Ni2ZnSeO6 (space group R-3) / r²SCAN+U / volume of the conventional unit cell (hexagonal axes): 310.2 Å³ / number of atoms in the cell: 30
ordered CdS0.25Se0.5Te0.25 (space group I-42m) / SCAN0 / volume of the unit cell (16 atoms): 461.6 Å³ / volume per atom: 28.85 Å³
GaInMg2Sr (space group Fmm2) / r²SCAN+SOC / unit cell volume: 520.1 Å³ / number of atoms in the cell: 20 / volume per atom: 26.00 Å³
LiCoFeF6 (space group P321) / r²SCAN+U / unit cell volume: 295.6 Å³ / number of atoms in the cell: 27
Co6Fe5Si (space group Immm) / r²SCAN / unit cell volume: 271.4 Å³ / number of formula units Z: 2
TiZr2HfO8 (space group P-42m) / LDA / cell volume: 124.4 Å³ / number of formula units Z: 1 / volume per atom: 10.37 Å³
Nb2NiSe6 (space group C2/m) / rVV10 / conventional cell volume (18 atoms): 404.6 Å³ / volume per atom: 22.48 Å³
CuAgY2O4 (space group C2/m) / r²SCAN / unit cell volume (16 atoms): 253.6 Å³
TaVMo2 (space group C2/m) / r²SCAN / volume of the unit cell: 124.8 Å³ / number of atoms in the cell: 8
HgSe (space group Pnma) / SevenNet-l3i5+D3(BJ) (machine-learned potential) (remark: doubtful: it relaxed to a cell whose proportions differ from the given one's by over 8%) / volume of the conventional unit cell: 216.9 Å³ / number of formula units Z: 4
Ni2SeO (space group Fmmm) / TM / conventional cell volume (32 atoms): 431.8 Å³
ZrSiO4 (space group F222) / PBE / unit cell volume (Z = 8): 924.2 Å³ / volume per atom: 19.25 Å³
monoclinic Nb6C5 (space group C2/m) / SG4 / volume of the conventional unit cell: 261.6 Å³ / number of atoms in the cell: 22 / volume per atom: 11.89 Å³
TlCaSbCl6 (space group P312) / LDA (remark: doubtful: it relaxed to a cell whose proportions differ from the given one's by over 8%) / unit-cell volume (Z = 1): 262.6 Å³
Ga2Te3 (space group P6_1) / PBEsol / cell volume (Z = 6): 919.2 Å³
HfTi2Au9 (space group P-3m1) / PBEsol / unit-cell volume: 208.2 Å³ / number of formula units Z: 1
MoScGe (space group I4/mmm) / r²SCAN / conventional cell volume (12 atoms): 211.7 Å³
AlWSe2S2 (space group Cmmm) / HISS / conventional cell volume (Z = 2): 245.1 Å³ / volume per atom: 20.42 Å³
RbCrSe2 (space group C2/c) / PBEsol / conventional cell volume (Z = 4): 456.4 Å³
SrCaAg2Ga2 (space group P-3m1) / optPBE-vdW / volume of the unit cell: 147.1 Å³ / number of atoms in the cell: 6 / volume per atom: 24.52 Å³
IrTa9Sb2 (space group I4/mmm) / r²SCAN+rVV10 / unit cell volume (Z = 2): 426.0 Å³
SiSe2 (space group P6_222) / PBEsol / unit cell volume: 282.5 Å³ / number of formula units Z: 3 / volume per atom: 31.39 Å³
VTi3CN3 (space group P4mm) / optB88-vdW / cell volume (8 atoms): 76.07 Å³ / volume per atom: 9.509 Å³
Fe6SiGe2 (space group P-62m) / PET-OMat-S (machine-learned potential) / cell volume: 110.9 Å³ / number of atoms in the cell: 9